DFT results

compound	symmetry	theory	result
Mg2AsP7	P1	PET-OMat-S (machine-learned potential)	isotropic aggregate VS 3.337 km s⁻¹; Debye characteristic temperature from elastic data 404.3 K
BiCuTeO6	P2/c	r2SCAN	hole effective mass along the b axis 4.4 m_0; effective mass of holes at 18° to the a-axis 4.8 m_0; m* of holes at 18° from the normal to (001) 8.8 m_0